First-principles data

In3GaO6 (space group R3) by PBE+D3(BJ) → cell volume (hexagonal axes) 369.4 Å³, number of atoms in the cell 30